{"compound": "two-layer VAgP₂Se₆ slab", "method": "r2SCAN+rVV10", "normal stiffness [GPa/nm]": 48.1, "interfacial shear stiffness [GPa/nm]": 11.9, "interlayer gap between outermost atomic planes [Å]": 3.209}